Boltzmann equation in r2SCAN+U+rVV10 run on TiICl2 [P-1] finished: wave-like tunneling fraction of the lattice thermal conductivity at room temperature from the Boltzmann transport equation with r2SCAN+U = 4.66 %, r2SCAN+U BTE mode-averaged phonon linewidth normalized by frequency at room temperature = 2.34 %